Q: What does r2SCAN give for Ba5Ti2N6 (P-1)?
A: The root mean square displacement (RMSD) of Ba along the crystallographic a axis at 298 K is 0.101 Å, the RMS atomic displacement (Ba, b axis, 298 K) is 0.099 Å, the Ba c-axis RMS displacement at 298 K is 0.099 Å, the root mean square displacement (RMSD) of Ti along the crystallographic a axis at 298 K is 0.078 Å, the RMS atomic displacement (Ti, b axis, 298 K) is 0.070 Å and the Ti c-axis RMS displacement at 298 K is 0.077 Å.

Task: estimate the r2SCAN result for Ni5Si (Cmmm).
Answer: root mean square displacement (RMSD) of Ni along the crystallographic a axis at 298 K 0.067 Å, RMS atomic displacement (Ni, b axis, 298 K) 0.067 Å, Ni c-axis RMS displacement at 298 K 0.066 Å, root mean square displacement (RMSD) of Si along the crystallographic a axis at 298 K 0.070 Å, RMS atomic displacement (Si, b axis, 298 K) 0.073 Å and Si c-axis RMS displacement at 298 K 0.070 Å

Q: What does r2SCAN+U give for CrFeMgO4 (P4_122)?
A: The O c-axis RMS displacement at 298 K is 0.069 Å and the square root of the mean-square displacement (MSD) of O along an axis normal to c at 298 K is 0.069 Å.

Q: What does r2SCAN give for CaLa2S4 (I-42d)?
A: The Ca c-axis RMS displacement at 298 K is 0.138 Å, the square root of the mean-square displacement (MSD) of Ca along an axis normal to c at 298 K is 0.096 Å, the La c-axis RMS displacement at 298 K is 0.083 Å, the square root of the mean-square displacement (MSD) of La along an axis normal to c at 298 K is 0.086 Å, the S c-axis RMS displacement at 298 K is 0.094 Å and the square root of the mean-square displacement (MSD) of S along an axis normal to c at 298 K is 0.093 Å.

Q: What does r2SCAN give for Nd3Si2S8I (C2/c)?
A: The root mean square displacement (RMSD) of S along the crystallographic a axis at 298 K is 0.100 Å, the RMS atomic displacement (S, b axis, 298 K) is 0.100 Å, the S c-axis RMS displacement at 298 K is 0.101 Å, the root mean square displacement (RMSD) of I along the crystallographic a axis at 298 K is 0.109 Å, the RMS atomic displacement (I, b axis, 298 K) is 0.101 Å and the I c-axis RMS displacement at 298 K is 0.187 Å.

Q: What does r2SCAN give for Al2H3P3O9 (P6_3/m)?
A: The O c-axis RMS displacement at 298 K is 0.087 Å and the square root of the mean-square displacement (MSD) of O along an axis normal to c at 298 K is 0.109 Å.

Q: What does r2SCAN give for vlodavetsite (Ca2Al(SO4)2ClF2·4H2O)?
A: The S c-axis RMS displacement at 298 K is 0.096 Å, the square root of the mean-square displacement (MSD) of S along an axis normal to c at 298 K is 0.094 Å, the Cl c-axis RMS displacement at 298 K is 0.085 Å, the square root of the mean-square displacement (MSD) of Cl along an axis normal to c at 298 K is 0.180 Å, the O c-axis RMS displacement at 298 K is 0.126 Å and the square root of the mean-square displacement (MSD) of O along an axis normal to c at 298 K is 0.128 Å.

Task: estimate the r2SCAN result for Sr10P6O24S (P-3).
Answer: Sr c-axis RMS displacement at 298 K 0.082 Å, square root of the mean-square displacement (MSD) of Sr along an axis normal to c at 298 K 0.098 Å, P c-axis RMS displacement at 298 K 0.076 Å, square root of the mean-square displacement (MSD) of P along an axis normal to c at 298 K 0.079 Å, O c-axis RMS displacement at 298 K 0.110 Å and square root of the mean-square displacement (MSD) of O along an axis normal to c at 298 K 0.119 Å

Task: estimate the r2SCAN result for Ca4LuO10B3 (Cm).
Answer: root mean square displacement (RMSD) of B along the crystallographic a axis at 298 K 0.079 Å, RMS atomic displacement (B, b axis, 298 K) 0.082 Å, B c-axis RMS displacement at 298 K 0.082 Å, root mean square displacement (RMSD) of O along the crystallographic a axis at 298 K 0.099 Å, RMS atomic displacement (O, b axis, 298 K) 0.109 Å and O c-axis RMS displacement at 298 K 0.103 Å

Task: estimate the r2SCAN result for AgY3O6 (P-1).
Answer: root mean square displacement (RMSD) of O along the crystallographic a axis at 298 K 0.080 Å, RMS atomic displacement (O, b axis, 298 K) 0.075 Å and O c-axis RMS displacement at 298 K 0.081 Å

Task: estimate the r2SCAN result for Cu2Mg7O9 (P-1).
Answer: root mean square displacement (RMSD) of Cu along the crystallographic a axis at 298 K 0.070 Å, RMS atomic displacement (Cu, b axis, 298 K) 0.064 Å, Cu c-axis RMS displacement at 298 K 0.061 Å, root mean square displacement (RMSD) of Mg along the crystallographic a axis at 298 K 0.068 Å, RMS atomic displacement (Mg, b axis, 298 K) 0.067 Å and Mg c-axis RMS displacement at 298 K 0.064 Å

Q: What does r2SCAN give for double perovskite PtMgLa2O6?
A: The root mean square displacement (RMSD) of La along the crystallographic a axis at 298 K is 0.074 Å, the RMS atomic displacement (La, b axis, 298 K) is 0.074 Å, the La c-axis RMS displacement at 298 K is 0.074 Å, the root mean square displacement (RMSD) of Mg along the crystallographic a axis at 298 K is 0.070 Å, the RMS atomic displacement (Mg, b axis, 298 K) is 0.070 Å and the Mg c-axis RMS displacement at 298 K is 0.071 Å.

Task: estimate the r2SCAN result for PtCdF6 (R-3).
Answer: Cd c-axis RMS displacement at 298 K 0.115 Å, square root of the mean-square displacement (MSD) of Cd along an axis normal to c at 298 K 0.133 Å, Pt c-axis RMS displacement at 298 K 0.101 Å, square root of the mean-square displacement (MSD) of Pt along an axis normal to c at 298 K 0.115 Å, F c-axis RMS displacement at 298 K 0.154 Å and square root of the mean-square displacement (MSD) of F along an axis normal to c at 298 K 0.150 Å

Task: estimate the r2SCAN result for WScN3 (P2_1/m).
Answer: root mean square displacement (RMSD) of N along the crystallographic a axis at 298 K 0.080 Å, RMS atomic displacement (N, b axis, 298 K) 0.073 Å and N c-axis RMS displacement at 298 K 0.087 Å

Task: estimate the r2SCAN+U result for CaCrSi4O10 (P4/ncc).
Answer: O c-axis RMS displacement at 298 K 0.122 Å and square root of the mean-square displacement (MSD) of O along an axis normal to c at 298 K 0.113 Å

Task: estimate the r2SCAN result for Ir2CaP2 (P3_221).
Answer: Ca c-axis RMS displacement at 298 K 0.097 Å, square root of the mean-square displacement (MSD) of Ca along an axis normal to c at 298 K 0.097 Å, Ir c-axis RMS displacement at 298 K 0.061 Å, square root of the mean-square displacement (MSD) of Ir along an axis normal to c at 298 K 0.068 Å, P c-axis RMS displacement at 298 K 0.067 Å and square root of the mean-square displacement (MSD) of P along an axis normal to c at 298 K 0.071 Å

Q: What does r2SCAN give for GaAlP2O8 (C2)?
A: The root mean square displacement (RMSD) of P along the crystallographic a axis at 298 K is 0.092 Å, the RMS atomic displacement (P, b axis, 298 K) is 0.097 Å, the P c-axis RMS displacement at 298 K is 0.095 Å, the root mean square displacement (RMSD) of O along the crystallographic a axis at 298 K is 0.138 Å, the RMS atomic displacement (O, b axis, 298 K) is 0.138 Å and the O c-axis RMS displacement at 298 K is 0.122 Å.

Task: estimate the r2SCAN result for NaCuMnSe2 (P3m1).
Answer: Na c-axis RMS displacement at 298 K 0.140 Å, square root of the mean-square displacement (MSD) of Na along an axis normal to c at 298 K 0.149 Å, Cu c-axis RMS displacement at 298 K 0.180 Å, square root of the mean-square displacement (MSD) of Cu along an axis normal to c at 298 K 0.134 Å, Mn c-axis RMS displacement at 298 K 0.117 Å and square root of the mean-square displacement (MSD) of Mn along an axis normal to c at 298 K 0.123 Å

Q: What does r2SCAN+rVV10 give for CrCu2S4 (I-42m)?
A: The Cu c-axis RMS displacement at 298 K is 0.146 Å, the square root of the mean-square displacement (MSD) of Cu along an axis normal to c at 298 K is 0.104 Å, the Cr c-axis RMS displacement at 298 K is 0.106 Å, the square root of the mean-square displacement (MSD) of Cr along an axis normal to c at 298 K is 0.080 Å, the S c-axis RMS displacement at 298 K is 0.126 Å and the square root of the mean-square displacement (MSD) of S along an axis normal to c at 298 K is 0.106 Å.

Task: estimate the r2SCAN result for LaO2 (P-1).
Answer: root mean square displacement (RMSD) of La along the crystallographic a axis at 298 K 0.077 Å, RMS atomic displacement (La, b axis, 298 K) 0.077 Å, La c-axis RMS displacement at 298 K 0.083 Å, root mean square displacement (RMSD) of O along the crystallographic a axis at 298 K 0.112 Å, RMS atomic displacement (O, b axis, 298 K) 0.104 Å and O c-axis RMS displacement at 298 K 0.129 Å

Q: What does r2SCAN give for PdMgLa2O6 (R-3)?
A: The O c-axis RMS displacement at 298 K is 0.114 Å and the square root of the mean-square displacement (MSD) of O along an axis normal to c at 298 K is 0.092 Å.

Task: estimate the r2SCAN+U+rVV10 result for MnRb2Br4 (I4/mmm).
Answer: Rb c-axis RMS displacement at 298 K 0.147 Å, square root of the mean-square displacement (MSD) of Rb along an axis normal to c at 298 K 0.205 Å, Mn c-axis RMS displacement at 298 K 0.141 Å, square root of the mean-square displacement (MSD) of Mn along an axis normal to c at 298 K 0.120 Å, Br c-axis RMS displacement at 298 K 0.174 Å and square root of the mean-square displacement (MSD) of Br along an axis normal to c at 298 K 0.182 Å

Task: estimate the r2SCAN result for La2SiO5 (P2_1/c).
Answer: root mean square displacement (RMSD) of O along the crystallographic a axis at 298 K 0.089 Å, RMS atomic displacement (O, b axis, 298 K) 0.092 Å and O c-axis RMS displacement at 298 K 0.097 Å

Q: What does r2SCAN+rVV10 give for SrSn2Cl6·5H2O (C2/c)?
A: The root mean square displacement (RMSD) of Cl along the crystallographic a axis at 298 K is 0.159 Å, the RMS atomic displacement (Cl, b axis, 298 K) is 0.165 Å and the Cl c-axis RMS displacement at 298 K is 0.161 Å.